DFT results

monoclinic GaPdTeO6 (C2/c, #15) by DFT (r2SCAN) => saturation magnetic polarisation J_s 0.12 T
orthorhombic WCa2BaN4 (Pmn2_1, #31) by hybrid DFT (HSE06) => computed smallest direct band-gap energy E_g,dir 3.60 eV, computed band gap with SOC 3.56 eV, computed minimum vertical band gap in the presence of SOC 3.59 eV
hexagonal ScLa3P5 (P6_3/mcm, #193) by DFT (r2SCAN) => wavelength of the reflectance dip 480 nm, reflectance at the dip minimum 36 %
tetragonal TlY2LiO (P4/mmm, #123) by Boltzmann equation in the hybrid HSE06 (remark: without scattering by electrons; metallic, and in good metals electrons carry most of the heat; the lattice part leaves out scattering by electrons, so may be too high) => highest-to-lowest directional ratio of lattice thermal conductivity κ_l at room temperature obtained by solving the BTE with HSE06 1.60, HSE06 lattice thermal conductivity along the least conductive direction at room temperature 4.24 W/(m·K), average κ_L at room temperature (HSE06, BTE) 5.93 W/(m·K)
Mg2In2Se5 (P-3m1), In on Se's site, site 2d at 1/3 2/3 0.4 by DD-RSH-CAM (remark: further charges may be stable) => (0/+) donor level above the valence band 1.27 eV, (0/+) donor level below the conduction band 0.61 eV, (−/0) acceptor level above the valence band 1.34 eV, (−/0) acceptor level below the conduction band 0.53 eV
TaFe4Ni (F-43m) by DFT (r2SCAN) => reflectance at a wavelength of 450 nm 55 %, reflectance at a wavelength of 550 nm 62 %, reflectance at a wavelength of 633 nm 60 %, reflectance at a wavelength of 650 nm 61 %
orthorhombic Cu5Ni (Amm2, #38) by hybrid DFT (HSE06) => electronic DOS in a window of about ±0.2 eV centered on the Fermi energy 0.289 states/eV per atom
cubic GaFeCrTi (F-43m, #216) by DFT (r2SCAN) => ratio of bulk to shear moduli (K/G) 1.44, longitudinal wave speed c_L 6.24 km s⁻¹, shear sound velocity 3.75 km s⁻¹, mean sound velocity v_m 4.14 km s⁻¹, Θ_D 522 K, minimum lattice thermal conductivity 1.4 W/(m·K)
Sr4P2Se (Fd-3m) by r²SCAN+rVV10 => shear modulus 8.8 GPa, modulus of elasticity in tension 24.3 GPa, Poisson's coefficient ν 0.38, ρ 3.17 g/cm3, B 34.8 GPa, universal elastic anisotropy index 1.6
monoclinic Rb3BAs2 (C2/c, #15) by r²SCAN+rVV10 => electron effective mass m_n* (density of states) 0.53 m_0, effective density of states for electrons at room temperature 9.6e+18 per cm³, gap to the next-higher conduction band 0.71 eV, hole effective mass 2.2 m_0, m_h* (DOS) 2.8 m_0, VB effective density of states at room temperature 1.2e+20 per cm³
tetragonal CuPdSrAs2 (P4/nmm, #129) by DFT (r2SCAN) => unscreened Drude ħω_p 3.92 eV, minimum Drude plasma frequency over polarization directions 2.58 eV, energy of the lowest-lying plasmon 13.88 eV, −Re(ε)/Im(ε) at a wavelength of 633 nm 0.60, percentage of solar radiation absorbed by an opaque slab 45 %, visible light transmission (VLT) through a 10 nm film 64 %
orthorhombic HfMnSe3 (Ama2, #40) by r²SCAN+rVV10 => mean atomic volume 23.9 Å3/atom
monoclinic Sc2CaTe4 (P2/m, #10) by r²SCAN+rVV10 (remark: without LO-TO splitting) => maximum zone-center phonon frequency (no LO-TO splitting) 257 cm^-1
trigonal HfTlKF6 (P-31c, #163) by DFT (r2SCAN) => hull distance 44 meV/atom, cohesive energy of the solid 5.02 eV per atom, ρ 5.02 g/cm3, formation enthalpy with spin-orbit coupling -3.376 eV per atom
trigonal PdCo5 (P-3m1, #164), at 15 GPa by DFT (r2SCAN) => electronic DOS in a window of about ±0.2 eV centered on the Fermi energy 0.766 states/eV per atom, spin polarisation in the vicinity of the Fermi level -63.42 %, highest spin magnetic moment among all atomic sites 1.961 μ_B
4H-SiC (P63mc), interstitial C next to interstitial N by DFT (r2SCAN) => (−/+) transition level above the valence band 2.25 eV